compound; symmetry; system; theory; remark; result; expt.
PdGa2Br8; C2/m; -; r2SCAN+rVV10; -; C46 -0.6 GPa; -
TeSe2; R-3m, #166; Fe_Te, under the most favorable growth conditions for the defect; r2SCAN+rVV10 with HSE06 band edges; further charges may be stable; "defect formation energy ΔH_D,q (q = +1, E_F = E_V) 0.49 eV; defect formation energy ΔH_D,q (q = 0, E_F = E_V) 0.63 eV; defect formation energy ΔH_D,q (q = -1, E_F = E_V) 0.74 eV; defect formation energy ΔH_D,q (q = -2, E_F = E_V) 1.75 eV"; -
hematite (Fe2O3); -; -; optB86b-vdW; -; "a 4.970 Å; lattice constant c 13.730 Å"; a = 5.035 Å (hematite)
Mg6Ni16Ge7; Fm-3m, #225; -; DFT (r2SCAN); -; "3d-projected local density of states at the Fermi level per eV per nickel atom 0.81; 4s-projected local density of states at the Fermi level per eV per germanium atom 0.043; 4p-projected local density of states at the Fermi level per eV per germanium atom 0.47"; -
CoFeS2; Aem2, #39; -; r2SCAN+rVV10; -; "phonon cut-off frequency ν_max 371 cm⁻¹; maximum ω_LO(Γ) 371 cm⁻¹; mean phonon frequency 227 cm⁻¹; equivalent Debye temperature for the first phonon frequency moment 436 K; largest phonon DOS gap 34 cm⁻¹; ZPE 42.3 meV/atom"; -
YSc5Mg4; P4/mmm, #123; -; DFT (r2SCAN); -; N(E_F) 0.96 per eV per atom; -
Cu3AsSe2S2; Fmm2, #42; mobile holes (h⁺); r2SCAN+SOC; The undoped crystal's own electrons and holes change the coefficient by 10 μV/K or more up to 10²¹ per cm³ at 300 K, up to 10²¹ at 600 K and up to 10²¹ at 900 K, and the second set's often at heavier doping and lower temperature too. Those values hang on the overlap, and on giving electrons and holes the same relaxation time. r2SCAN can close a real gap; "maximum power factor divided by relaxation time at 300 K 7.4 ×10¹⁰ W/(m K² s); maximum power factor divided by relaxation time at 600 K 24 ×10¹⁰ W/(m K² s); maximum power factor divided by relaxation time at 900 K 37 ×10¹⁰ W/(m K² s)"; -
TaNi6Sn; P4/mmm; -; DFT (r2SCAN); -; N(E_F) with SOC 0.51 per eV per atom; -
Pb2AlTaO6; Pmm2, #25; -; hybrid DFT (HSE06); -; E_f -2.27 eV per atom; -
NaLiY2Te4; P2/m; -; r2SCAN+rVV10; -; E_f -1.55 eV per atom; -
Rh5AuAl4; P4/mmm, #123; -; DFT (r2SCAN); -; "average Rh Bader charge -1.65 e; average Au Bader charge -0.21 e; average Al Bader charge 2.11 e"; -
CaAgRhF6; P42nm; -; DFT (r2SCAN); -; "effective hole mass parallel to the ab plane 11 m_e; hole mass parallel to the c-axis 5.1 m_e"; -